Computed values

CeAuBr₆ in C2/m / r2SCAN+rVV10 shifted to the HSE06 gap / refractive index (589 nm, 28° from c): 1.99 / refractive index along the b axis at 589 nm: 2.36 / refractive index at 589 nm in a direction 38° from the a axis: 2.48